Simulation summary

1. tetragonal La<sub>5</sub>Si<sub>3</sub> in #140: DFT-PBEsol formation energy from the elements -0.64 eV atom⁻¹
2. Ga2Ti2O7 in C2/m: mBJ electron effective mass m* 1.73 mₑ
3. tetragonal Pt<sub>7</sub>Hf in #139: DFT-r2SCAN average Bader volume of Hf 11.0 Å³, average Bader volume of Pt 16.4 Å³
4. tetragonal CuNi<sub>6</sub>Rh in #123: PET-OMat-S (machine-learned potential) (remark: without LO-TO splitting) top zone-centre optical mode 276 1/cm
5. rhombohedral TaYN<sub>2</sub> in #166: BLYP V/N 12.7 Å³/atom
6. Sr2Ca3Sb4 in P21/c, at 300 K: r2SCAN+rVV10 third-order force as a percentage of the second-order force for classical thermal displacements 20, four-phonon percentage of the total scattering rate of heat-carrying phonons 15, coherences' conductivity κ<sub>C</sub> as a percentage of total lattice thermal conductivity 15
7. HfSnS4 in P3m1, +4.5% uniaxial strain along [1-100]: HSE06+D3 V/N 23.8 Å³/atom
8. hexagonal Nb<sub>3</sub>Sb<sub>2</sub>S<sub>6</sub> in #193: DFT-r2SCAN average net Bader charge per Nb atom 1.59 e, average net Bader charge per Sb atom 0.50 e, average net Bader charge per S atom -0.96 e
9. orthorhombic HgGeSe in #31, +3.6% biaxial strain in the (001) plane: DFT-r2SCAN (remark: doubtful: it relaxed to a cell whose proportions differ from the given one's by over 8%) E(ε) − E(0) 7.039 meV/atom, average in-plane normal stress (+ tensile, − compressive) 1.163 GPa
10. tetragonal MoCdTeO<sub>6</sub> in #113, Te-site Sb: DFT-HSE06 trap level E<sub>t</sub> − E<sub>v</sub> (1−/1+) 1.95 eV, trap depth E<sub>c</sub> − E<sub>t</sub> (1−/1+) 2.37 eV
11. monoclinic Sn<sub>6</sub>NiCo in #12: DFT-r2SCAN reflectivity at 450 nm 60 %, reflectivity at 550 nm 62 %, reflectivity at 633 nm 65 %, reflectivity at 650 nm 65 %
12. monoclinic Zn<sub>2</sub>AgPd<sub>8</sub> in #12: DFT-r2SCAN absorptive part of the interband relative permittivity at 0.5 eV 88, absorptive part of the interband relative permittivity at 0.75 eV 65, absorptive part of the interband relative permittivity at 1 eV 51, absorptive part of the interband relative permittivity at 1.25 eV 34, absorptive part of the interband relative permittivity at 1.5 eV 27, absorptive part of the interband relative permittivity at 2 eV 18
13. 4H-PbI<sub>2</sub> in #186: r2SCAN+rVV10 average net Bader charge per Pb atom 1.00 e, average net Bader charge per I atom -0.50 e
14. triclinic LiInI<sub>4</sub>O<sub>12</sub> in #2, free holes: HSE06 + SOC Seebeck coefficient at 900 K and a carrier concentration of 1e+18 cm⁻³ 794 uV/K, Seebeck coefficient at 900 K and a carrier concentration of 1e+19 cm⁻³ 595 uV/K, Seebeck coefficient at 900 K and a carrier concentration of 1e+20 cm⁻³ 398 uV/K, Seebeck coefficient at 900 K and a carrier concentration of 1e+21 cm⁻³ 205 uV/K
15. triclinic C<sub>24</sub>H<sub>32</sub>N<sub>8</sub>O<sub>6</sub>S<sub>2</sub> in #2: r2SCAN+rVV10 VB1–VB2 splitting 0.05 eV
16. chalcopyrite GaAgS<sub>2</sub>: DFT-r2SCAN ordinary index of refraction n<sub>o</sub> (E ⊥ c) 2.520, refractive index for light polarized along the c axis 2.460; vs experiment: refractive index = 2.395 (chalcopyrite, single crystal, at 5300 nm, in the basal plane), refractive index = 2.5303 (single crystal, at 600 nm, along c, 293 K)
17. tetragonal IrRh<sub>2</sub>Fe in #119: DFT-r2SCAN V/N 13.5 Å³/atom
18. tetragonal Mo<sub>2</sub>W in #139: DFT-r2SCAN electronic density of states at the Fermi level N(E<sub>F</sub>) 0.50 per eV per atom
19. Ag4ICl3 in I-42m: DFT-r2SCAN r2SCAN band gap without spin-orbit coupling 1.64 eV
20. triclinic C<sub>9</sub>H<sub>10</sub>O<sub>4</sub> in #2: DFT-HSE06 theoretical band gap 4.15 eV
21. orthorhombic RhGaS<sub>3</sub> in #62: DFT-r2SCAN electron effective mass m* 1.10 mₑ
22. SrAuP in I-4m2: MACE-MPA-0 (machine-learned potential) V/N 23.7 Å³/atom
23. hexagonal BiAgCa in #186: r2SCAN+rVV10 per cent change in a-axis length for a unit-cell volume change of 1 per cent 0.26, percent c-axis strain at 1% volumetric strain 0.48
24. tetragonal Al<sub>3</sub>Mo<sub>5</sub> in #140, at 4 GPa: DFT-PBEsol V/N 14.8 Å³/atom